First-principles data

When Sr6CdZr(BO3)6 (space group R-3) is calculated with DFT (r2SCAN), the B/G is 1.86, the longitudinal sound velocity v_L is 5.45 km s⁻¹, the transverse wave speed c_T is 3.05 km s⁻¹, the mean sound speed is 3.40 km s⁻¹, the Debye temperature (Θ_D) is 434 K and the minimum phonon thermal conductivity is 1.2 W/m·K.